Calculated properties

Calculations on half-Heusler NiMnSb (F-43m) (under biaxial strain of +0.75% in the (001) plane) with LDA yield a density of states within about 0.2 eV of the Fermi energy of 0.256 states/eV per atom, an average band velocity magnitude at EF of 7.794 10⁵ m/s, a spin polarization near EF of 85.89 %, a largest atomic spin magnetic moment of 3.704 μB, a strain energy per atom of 1.071 meV atom⁻¹ and an average in-plane normal stress (+ tensile, − compressive) of 1.465 GPa. Measurements on unstrained NiMnSb (half-Heusler, F-43m) find an ordered moment of 3.85 μB (for Mn, spin moment only, XMCD sum rules).